First-principles data

tetragonal Sr2Pd4Si3 (#119) | GGA-PBEsol | unit-cell volume (Z = 2) 351.3 Å³ | volume per atom 19.52 Å³
orthorhombic Sc2Pd2ZnAu (#38) | PET-MAD-S 1.6 (machine-learned potential) | unit-cell volume (12 atoms) 205.4 Å³ | volume per atom 17.11 Å³
chalcopyrite cadmium germanium arsenide | SOGGA | unit-cell volume (Z = 4) 396.0 Å³
monoclinic K4H2O2BrCl (#6) | vdW-DF-C09 | unit-cell volume 211.6 Å³ | number of formula units Z 1
cubic In27BiP26 (#216) | r2SCAN+rVV10 | unit-cell volume 5586 Å³ | number of formula units Z 4
trigonal Ni2CuAl2 (#156) | r²SCAN | unit-cell volume 131.2 Å³ | number of formula units Z 2
orthorhombic TaIrSi2 (#31) | GGA-PBE | unit-cell volume (Z = 2) 116.2 Å³
rhombohedral PbSi4Ge5 (#160) | GGA-PBE | unit-cell volume (hexagonal axes, Z = 3) 736.8 Å³
HfZrTaS6 (Cm) | r2SCAN+D3(BJ) | unit-cell volume (Z = 2) 382.9 Å³
tetragonal Fe5InAl4 (#123) | MACE-MPA-0 (machine-learned potential) | unit-cell volume 127.9 Å³ | number of formula units Z 1 | volume per atom 12.79 Å³
C15 NbCo2 (#227) | GGA-PBEsol | unit-cell volume (24 atoms) 293.5 Å³
tetragonal Pt6InSi (#123) | SevenNet-0 (machine-learned potential) | unit-cell volume 125.9 Å³ | number of atoms in the cell 8 | volume per atom 15.73 Å³
orthorhombic BaYCuSe3 (#63) | r2SCAN+rVV10 | unit-cell volume (Z = 4) 611.0 Å³
MnP-type palladium monogermanide (#62) | SevenNet-0 (machine-learned potential) | unit-cell volume (Z = 4) 133.1 Å³
wurtzite aluminum nitride (#186) | MACE-MPA-0+D3(BJ) (machine-learned potential) | unit-cell volume 41.68 Å³ | number of atoms in the cell 4
monoclinic C12H9I2N3Pb (#9) | r2SCAN+rVV10 | unit-cell volume (Z = 4) 1410 Å³
tetragonal MnFeCoPd (#99) | PET-OMat-S (machine-learned potential) (remark: doubtful: it relaxed to a cell whose proportions differ from the given one's by over 8%) | unit-cell volume (Z = 1) 52.32 Å³ | volume per atom 13.08 Å³
CrMn3Ni12 (P4/mmm) | r²SCAN | unit-cell volume (16 atoms) 177.8 Å³
Ba2BiNbO6 (I4/m) | r²SCAN | unit-cell volume (Z = 2) 315.3 Å³ | volume per atom 15.77 Å³
LaAuS2 (Pmma) | MACE-MPA-0 (machine-learned potential) | unit-cell volume 201.2 Å³ | number of atoms in the cell 8
monoclinic Ti2Ta2Cr2C3 (#12) | MACE-MPA-0 (machine-learned potential) | unit-cell volume (18 atoms) 219.8 Å³
monoclinic lanthanum oxyorthosilicate (#14) | GGA-PBEsol | unit-cell volume (Z = 4) 461.4 Å³
cubic VCoSi (#216) | GGA-PBEsol | unit-cell volume 154.1 Å³ | number of formula units Z 4
orthorhombic TlCuZn2As2S6 (#23) | r²SCAN | unit-cell volume 1056 Å³ | number of formula units Z 4